DFT-r2SCAN gives Na2HgS2 in C2/m a volume of 25.2 Å³/atom.